Q: What does r2SCAN + spin-orbit coupling give for p-type transport in monoclinic In2MgSe2Te2 [C2]?
A: The maximum PF/τ at 300 K with a Seebeck coefficient of at least 100 μV/K in magnitude is 6.9 ×10¹⁰ W/(m K² s).

Q: What does r2SCAN give for monoclinic Au2ScZn2 [P21/m]?
A: The width of the energy range where the principal components of Re ε differ in sign is 0.00 eV and the average interband ε₂ between 800 and 2500 nm is 43.

Q: What does r2SCAN+rVV10 give for tetragonal Cu2GaInTe4 [I-4]?
A: The shear modulus G is 24.4 GPa, the Young's modulus (Y) is 63.8 GPa, the Poisson coefficient is 0.31, the mass density is 6.02 g/cm^3, the bulk modulus (K) is 54.8 GPa and the universal anisotropy index A^U is 0.74.

Q: What does r2SCAN+rVV10 give for orthorhombic Sc2Se4Sn [Cmcm]?
A: The mass density is 5.17 g/cm^3, the energy relative to competing phases is 37 meV atom⁻¹ and the E_coh is 4.75 eV/atom.

Q: What does r2SCAN with HSE06 band edges give for Mg on the Cu site in orthorhombic CuGaSSe [I212121] (in the growth regime where the defect forms most readily)?
A: The defect formation energy at mid-gap is 0.58 eV.

Task: estimate the r2SCAN result for rhombohedral AlF6Zn [R-3].
Answer: product of resistivity and electron mean free path along the least favourable axis 46.9 ×10⁻¹⁶ Ω m² and spin polarisation of the current -100 %

Q: What does r2SCAN give for monoclinic BiO4Y [C2/c]?
A: The single-crystal elastic constant C11 is 262 GPa, the single-crystal elastic constant C12 is 66.9 GPa, the single-crystal elastic constant C13 is 146 GPa, the single-crystal elastic constant C22 is 217 GPa, the single-crystal elastic constant C23 is 83.3 GPa and the single-crystal elastic constant C33 is 210 GPa.

Q: What does HSE06 give for tetragonal ordered Hg0.5Cd0.5Se(1 1 0) [I-42d] (HgCdSe2 termination above HgCdSe2, from the bulk band edges)?
A: The conduction band minimum below the vacuum level is 5.32 eV.

Task: estimate the r2SCAN+rVV10 result for the (130) surface of RbKPdP2 [Cmcm] (remark: may be polar).
Answer: γ_surf 0.57 J/m^2

Q: What does MACE-MPA-0 (machine-learned potential) give for CaAg4P2 [R-3m]?
A: The E_form is -0.24 eV/atom.

Task: estimate the r2SCAN result for monoclinic Ga6Mg2Pt [C2/m].
Answer: optical dielectric constant (real part, 633 nm) -15 and optical dielectric constant (imaginary part, 633 nm) 32

Q: What does PBE+D3 give for chalcopyrite ZnGeAs2 [I-42d]?
A: The aggregate shear modulus is 39.2 GPa, the polycrystalline Young's modulus E is 98.4 GPa, the Poisson's ratio of a randomly oriented polycrystal is 0.255, the stiffness matrix element C11 is 102 GPa, the stiffness matrix element C12 is 49.2 GPa and the stiffness matrix element C13 is 49.5 GPa.